AgZn2GaSe4 (space group I-42m), neutral Se vacancy, Se-rich
functional: r2SCAN+rVV10
formation energy: 2.8 eV

Hf3TiC2N2 (space group P4mm), point defect V_N⁰ (next to 2 Hf and 4 Ti), 32-atom supercell, elemental reference states
functional: PET-OMAD-S (machine-learned potential)
formation energy: 3.2 eV

TiWAl6 (space group Cmmm), neutral Ti vacancy, 32-atom cell, from the pure elements
functional: optB88-vdW
remark: doubtful: it includes the strain energy of another functional's geometry
formation energy: 2.0 eV

PtPdSe4 (space group P21/c), point defect V_Pd⁰, 24-atom supercell, elemental reference states
functional: PBEsol
formation energy: 1.6 eV

NaLiTaNbO6 (space group R3), neutral Nb vacancy, 40-atom cell, from the pure elements
functional: SevenNet-l3i5+D3(BJ) (machine-learned potential)
formation energy: 16.5 eV

VO(BO3) (space group P3), point defect Vac_O⁰, at the O-rich extreme
functional: r2SCAN
formation energy: 1.9 eV

YRh2 (space group Fd-3m), neutral Y-on-Rh antisite, 24-atom cell, Y-rich
functional: PBEsol
formation energy: 0.6 eV

hexagonal La2O3 (space group P-3m1), neutral O vacancy (6-fold site), 30-atom cell, O-rich
functional: PBE
remark: doubtful: it includes the strain energy of another functional's geometry
formation energy: 6.6 eV

Mg4CdZnO6 (space group P-3m1), point defect Cd_Mg⁰ (site 2 of 2), 48-atom supercell, elemental reference states
functional: PBE
remark: doubtful: it includes the strain energy of another functional's geometry
formation energy: 4.2 eV

La2Y3LuO9 (space group Cm), neutral La-on-Y antisite (site 1 of 3), 30-atom cell, from the pure elements
functional: PBEsol
remark: doubtful: it includes the strain energy of another functional's geometry
formation energy: 0.3 eV

ferroelectric LiTaO3 (space group R3c), neutral O vacancy, 40-atom cell, from the pure elements
functional: PBEsol
remark: doubtful: it includes the strain energy of another functional's geometry
formation energy: 6.6 eV

ordered Sb2Se0.5Te2.5 (space group P-1), point defect Se_Sb⁰ (next to 1 Se and 5 Te), 30-atom supercell, elemental reference states
functional: MACE-MPA-0 (machine-learned potential)
formation energy: 0.9 eV